Computed values

When Mn1 O6 Sb2 Se1 (C2/c, #15) is calculated with r2SCAN+U, the largest on-site spin moment (sphere-integrated) is 4.11 μB and the energy of the most stable non-altermagnetic spin configuration with respect to the most stable altermagnetic one is -1.2 meV per magnetic atom. We ran r2SCAN+rVV10 on At1 Fe1 O2 Sb1 (P2₁/m, #11) and found that its E_above_hull is 201 meV atom⁻¹, its density ρ is 6.44 g/cm³ and its formation energy with SOC is -0.932 eV atom⁻¹. We ran DFT-r2SCAN on Al3 Cd2 Cr1 O8 (R3̄m, #166) and found that its largest single-site spin moment (m_max) is 2.901 μB. When B2 Be1 C1 N4 (I4̄2m, #121) is calculated with DFT-r2SCAN, the cell volume per atom is 6.0 A^3/atom. When Hf4 Mn1 Sb2 Zr1 (I4/mcm, #140) is calculated with DFT-r2SCAN, the Fermi-level DOS projected onto Hf 5d orbitals (per eV per Hf atom) is 0.79, the Fermi-level DOS projected onto Zr 4d orbitals (per eV per Zr atom) is 1.06, the Fermi-level DOS projected onto Mn 3d orbitals (per eV per Mn atom) is 0.62, the Fermi-level DOS projected onto Sb 5s orbitals (per eV per Sb atom) is 0.015 and the Fermi-level DOS projected onto Sb 5p orbitals (per eV per Sb atom) is 0.094. We ran r2SCAN with HSE06 band edges on a H interstitial in Lu2 O6 W1 (P2₁2₁2₁, #19) and found that its no-phonon line energy for hole trapping by the defect in charge state 0 is 4.02 eV, its relaxation energy for hole capture in charge state 0 is 0.90 eV, its average phonon energy ⟨ħω⟩ for hole trapping at a defect of charge 0 is 78 meV, its Huang–Rhys factor S (lower bound, hole capture, q = 0) is 11.5, its classical barrier height Eb for nonradiative h⁺ capture at q = 0 is 2.69 eV and its PL peak position for radiative hole capture by the 0 charge state is 3.12 eV. When Ba2AgF6 (Cmce) is calculated with DFT-r2SCAN, the electron density-of-states effective mass is 7.1 m₀, the conduction band effective density of states Nc at 300 K is 4.8e+20 per cm³, the energy of the next same-spin conduction band above the lowest conduction band is 0.00 eV, the energy separation to the opposite-spin conduction band minimum is 3.63 eV, the mh* is 3.9 m₀ and the density of states effective mass of holes is 11 m₀. We ran DFT-r2SCAN on Ni1 O4 Ta1 (I4₁md, #109) and found that its density ρ is 7.91 g/cm³, its signed distance to the hull of all other phases (positive above) is 54 meV atom⁻¹ and its cohesive energy of the solid is 6.16 eV atom⁻¹. When AgSe6Br2 (P-1) is calculated with r2SCAN+rVV10, the Fermi-level DOS projected onto Ag 4d orbitals (per eV per Ag atom) is 0.21, the Fermi-level DOS projected onto Se 4p orbitals (per eV per Se atom) is 0.12 and the Fermi-level DOS projected onto Br 4p orbitals (per eV per Br atom) is 0.15. We ran DFT-r2SCAN on C1 N2 Ta6 (P3̄1m, #162) and found that its CIE L* is 77, its CIELAB a* is -1, its b* is 2 and its CIELAB chroma C* is 3. When holes in Cl3 Cu1 Rb2 (Pnma, #62) is calculated with r2SCAN + SOC (remark: The holes are so heavy that they may hop rather than move in bands, which the calculation assumes), the absolute Seebeck coefficient S(T = 900 K) at doping level N = 1e+18 cm⁻³ is 851 uV/K, the absolute Seebeck coefficient S(T = 900 K) at doping level N = 1e+19 cm⁻³ is 652 uV/K, the absolute Seebeck coefficient S(T = 900 K) at doping level N = 1e+20 cm⁻³ is 454 uV/K and the absolute Seebeck coefficient S(T = 900 K) at doping level N = 1e+21 cm⁻³ is 257 uV/K. We ran DFT-r2SCAN on Er5 Ni1 Pb3 (P6₃/mcm, #193) and found that its density ρ is 10.80 g/cm³, its signed distance to the hull of all other phases (positive above) is 11 meV atom⁻¹ and its total DOS at the Fermi energy is 0.71 per eV per atom. When an a-MgZrO₃ gate dielectric on GaN is calculated with dielectric-dependent PBE0 (remark: a learned potential made the glass), the computed Eg,ins is 5.96 eV. When Li2MgMnF6 (R3) is calculated with r2SCAN+U, the E_above_hull is 19 meV atom⁻¹ and the density ρ is 3.29 g/cm³. When As1 In1 Te3 (P2₁/m, #11) is calculated with r2SCAN+rVV10, the 4p-projected electron count per As site in the occupied bands is 3.0, the centre of gravity of the occupied As 4p states with respect to the Fermi energy is -3.90 eV, the 5s-projected electron count per Te site in the occupied bands is 1.8, the centre of gravity of the occupied Te 5s states with respect to the Fermi energy is -10.77 eV, the 5p-projected electron count per Te site in the occupied bands is 4.2 and the centre of gravity of the occupied Te 5p states with respect to the Fermi energy is -2.35 eV. We ran DFT-HSE06 on a Cu interstitial in non-crystalline Si₃₆.₃₆O₄₅.₄₅N₁₈.₁₈ (remark: this method failed its lab check in oxides; a learned potential made the glass; HSE06 spreads holes too much in silica) and found that its standard deviation of the thermodynamic transition level ε(+1/0) with respect to the VBM, over sites is 0.52 eV, its standard deviation of the thermodynamic transition level ε(0/-1) with respect to the VBM, over sites is 0.92 eV and its standard deviation of the thermodynamic transition level ε(+1/-1) with respect to the VBM, over sites is 0.59 eV. When B5 H2 K3 O13 P1 (P2/c, #13) is calculated with DFT-r2SCAN, the G is 16 GPa and the modulus of elasticity in tension is 43 GPa. We ran DFT-r2SCAN on Ge2 N1 Sr6 (P2₁/c, #14) and found that its electron count per formula unit in the interstitial region is 0.47. We ran r2SCAN+rVV10 on Ag1 P2 Se6 Y1 (P3̄1c, #163) and found that its electric field gradient Vzz at Se is 44.5 ×10²¹ V/m² and its η of the EFG at Se is 0.13. We ran DFT-HSE06 on Cs3Nb2I9 (P63/mmc) and found that its computed minimum vertical gap between the valence and conduction bands is 1.45 eV. We ran DFT-r2SCAN on Ba2 Cd3 O5 (Immm, #71) and found that its density ρ is 7.02 g/cm³, its signed distance to the hull of all other phases (positive above) is 51 meV atom⁻¹ and its cohesive energy of the solid is 3.99 eV atom⁻¹. When Li3(TeO3)(OH) (P21/m) is calculated with r2SCAN+rVV10 shifted to the HSE06 gap, the index of refraction at 589 nm for light polarized perpendicular to the ab-plane is 1.72, the refractive index nb at 589 nm is 1.81 and the real part of the refractive index for E ∥ a at 589 nm is 1.83. When Au4 In1 Y2 Zn3 (P4̄m2, #115) is calculated with DFT-r2SCAN, the E_f is -0.56 eV atom⁻¹. When Ba1 Co1 Ge1 O1 (P4/nmm, #129) (compare: mixture) is calculated with RPBE against the same mixture relaxed again, the ΔE_RPBE vs. competing-phase mixture is 63 meV atom⁻¹. When Cl3 Hg1 V1 (P1̄, #2) is calculated with DFT-HSE06, the size of the largest magnetic moment inside any vanadium atomic sphere is 1.91 μB. When Au1 Ba1 Pd1 Y1 Zr1 (Cmcm, #63) is calculated with DFT-r2SCAN, the cell volume per atom is 29.0 A^3/atom. We ran DFT-r2SCAN on Al1 In1 O3 (R3̄, #148) and found that its splitting of the top two valence bands is 0.01 eV. When Cl4 K2 Sr1 (Pbam, #55) is calculated with r2SCAN + SOC, the valence-band spin splitting is 0.00 meV, the valence-band spin-splitting coefficient α is 0.00 eV Å, the conduction-band spin splitting Δc is 0.00 meV and the SOC-induced spin-splitting parameter α (conduction band) is 0.00 eV Å. When As1 S4 Sc6 (Cmcm, #63) is calculated with DFT-r2SCAN, the E_f is -1.83 eV atom⁻¹. We ran r2SCAN with HSE06 band edges on an O vacancy in Hf2 Mg1 O5 (Cmcm, #63) (Wyckoff position 8f (0, 0.05, 0.11), at the chemical potential limit most favorable to the defect) (remark: further charges may be stable) and found that its midgap formation energy is -0.15 eV. We ran DFT-r2SCAN on CsK2RhO2 (I4/mmm) (+2% biaxial strain in the (001) plane) and found that its cell volume per atom is 24.2 A^3/atom. When MgAg3Al2 (P63/mmc) is calculated with DFT-r2SCAN, the wavelength at the reflectance minimum is 510 nm and the minimum reflectance of the dip is 69 %.